HSE predicts that Ni5Sn in Cmmm, No. 65 (remark: doubtful) has a volume of 12.5 Å³ per atom.
rMS-RPBEl predicts that Si2GeAl in Cm has a volume of 16.9 Å³ per atom.
r²SCAN gives MgTi3N in Pm-3m, No. 221 a volume of 14.6 Å³ per atom.
GGA-PBEsol predicts that CaMn2NP in Cmcm, No. 63 has a volume of 12.4 Å³ per atom.